Computed values

r²SCAN shifted to the HSE06 gap predicts that triclinic F1 O3 Se1 Yb1 (space group #2) has a direct-transition absorption onset at α = 1 × 10⁴ cm⁻¹ of 4.27 eV, a theoretical blueshift of the absorption onset from the bandgap of 0.11 eV, a direct-transition absorption onset at α = 10 × 10⁴ cm⁻¹ of 5.08 eV, a 589 nm absorption coefficient due to k-conserving transitions of 0.00 per μm and an ideal solar cell efficiency for a 0.5 μm thick absorber with direct absorption only of 0.0 %.
r²SCAN+rVV10 shifted to the HSE06 gap predicts that tetragonal Ba2 Cl1 Cs1 S4 Sn1 (space group #140) has a direct-transition absorption onset at α = 1 × 10⁴ cm⁻¹ of 3.91 eV, a theoretical blueshift of the absorption onset from the bandgap of 0.54 eV, a direct-transition absorption onset at α = 10 × 10⁴ cm⁻¹ of 4.16 eV, a 589 nm absorption coefficient due to k-conserving transitions of 0.00 per μm and an ideal solar cell efficiency for a 0.5 μm thick absorber with direct absorption only of 0.1 %.
r²SCAN+U shifted to the HSE06 gap predicts that tetragonal Cu1 Eu1 Fe1 O5 Ra1 (space group #99) has a direct-transition absorption onset at α = 1 × 10⁴ cm⁻¹ of 2.85 eV, a theoretical blueshift of the absorption onset from the bandgap of 0.23 eV, a direct-transition absorption onset at α = 10 × 10⁴ cm⁻¹ of 3.69 eV, a 589 nm absorption coefficient due to k-conserving transitions of 0.00 per μm and an ideal solar cell efficiency for a 0.5 μm thick absorber with direct absorption only of 5.6 %.
r²SCAN+U shifted to the HSE06 gap predicts that orthorhombic GdFeO3 has a direct-transition absorption onset at α = 1 × 10⁴ cm⁻¹ of 3.73 eV, a theoretical blueshift of the absorption onset from the bandgap of 0.08 eV, a direct-transition absorption onset at α = 10 × 10⁴ cm⁻¹ of 3.94 eV, a 589 nm absorption coefficient due to k-conserving transitions of 0.00 per μm and an ideal solar cell efficiency for a 0.5 μm thick absorber with direct absorption only of 0.5 %.
r²SCAN shifted to the HSE06 gap gives rhombohedral Ag2 C2 O6 Zn1 (space group #148) a direct-transition absorption onset at α = 1 × 10⁴ cm⁻¹ of 3.81 eV, a theoretical blueshift of the absorption onset from the bandgap of 0.68 eV, a direct-transition absorption onset at α = 10 × 10⁴ cm⁻¹ of 5.68 eV, a 589 nm absorption coefficient due to k-conserving transitions of 0.00 per μm and an ideal solar cell efficiency for a 0.5 μm thick absorber with direct absorption only of 0.3 %.
r²SCAN shifted to the HSE06 gap gives monoclinic F6 Mg1 Na2 Zn1 (space group #14) a direct-transition absorption onset at α = 1 × 10⁴ cm⁻¹ of 8.71 eV, a theoretical blueshift of the absorption onset from the bandgap of 0.76 eV, a direct-transition absorption onset at α = 10 × 10⁴ cm⁻¹ of 9.20 eV, a 589 nm absorption coefficient due to k-conserving transitions of 0.00 per μm and an ideal solar cell efficiency for a 0.5 μm thick absorber with direct absorption only of 0.0 %.
r²SCAN shifted to the HSE06 gap gives monoclinic F5 Li1 Se1 (space group #9) a direct-transition absorption onset at α = 1 × 10⁴ cm⁻¹ of 7.21 eV, a theoretical blueshift of the absorption onset from the bandgap of 0.05 eV, a direct-transition absorption onset at α = 10 × 10⁴ cm⁻¹ of 7.25 eV, a 589 nm absorption coefficient due to k-conserving transitions of 0.00 per μm and an ideal solar cell efficiency for a 0.5 μm thick absorber with direct absorption only of 0.0 %.
r²SCAN shifted to the HSE06 gap gives triclinic As1 Bi1 O5 Sr1 (space group #2) a direct-transition absorption onset at α = 1 × 10⁴ cm⁻¹ of 4.96 eV, a theoretical blueshift of the absorption onset from the bandgap of 0.38 eV, a direct-transition absorption onset at α = 10 × 10⁴ cm⁻¹ of 5.25 eV, a 589 nm absorption coefficient due to k-conserving transitions of 0.00 per μm and an ideal solar cell efficiency for a 0.5 μm thick absorber with direct absorption only of 0.0 %.
r²SCAN+rVV10 shifted to the HSE06 gap predicts that C24H22N4O8S2 (space group P-1) has a direct-transition absorption onset at α = 1 × 10⁴ cm⁻¹ of 3.48 eV, a theoretical blueshift of the absorption onset from the bandgap of 0.01 eV, a direct-transition absorption onset at α = 10 × 10⁴ cm⁻¹ of 3.98 eV, a 589 nm absorption coefficient due to k-conserving transitions of 0.00 per μm and an ideal solar cell efficiency for a 0.5 μm thick absorber with direct absorption only of 0.7 %.
r²SCAN+rVV10 shifted to the HSE06 gap predicts that triclinic C6H8Br2O2S (space group #2) has a direct-transition absorption onset at α = 1 × 10⁴ cm⁻¹ of 4.33 eV, a theoretical blueshift of the absorption onset from the bandgap of 0.00 eV, a direct-transition absorption onset at α = 10 × 10⁴ cm⁻¹ of 4.35 eV, a 589 nm absorption coefficient due to k-conserving transitions of 0.00 per μm and an ideal solar cell efficiency for a 0.5 μm thick absorber with direct absorption only of 0.0 %.
r²SCAN shifted to the HSE06 gap with spin–orbit coupling predicts that rhombohedral Cl1 I1 Na2 (space group #166) has a direct-transition absorption onset at α = 1 × 10⁴ cm⁻¹ of 4.51 eV, a theoretical blueshift of the absorption onset from the bandgap of 0.59 eV, a direct-transition absorption onset at α = 10 × 10⁴ cm⁻¹ of 6.13 eV, a 589 nm absorption coefficient due to k-conserving transitions of 0.00 per μm and an ideal solar cell efficiency for a 0.5 μm thick absorber with direct absorption only of 0.0 %.
r²SCAN+rVV10 shifted to the HSE06 gap predicts that BiI2Br (space group C2/m) has a direct-transition absorption onset at α = 1 × 10⁴ cm⁻¹ of 3.22 eV, a theoretical blueshift of the absorption onset from the bandgap of 0.31 eV, a direct-transition absorption onset at α = 10 × 10⁴ cm⁻¹ of 3.45 eV, a 589 nm absorption coefficient due to k-conserving transitions of 0.00 per μm and an ideal solar cell efficiency for a 0.5 μm thick absorber with direct absorption only of 2.6 %.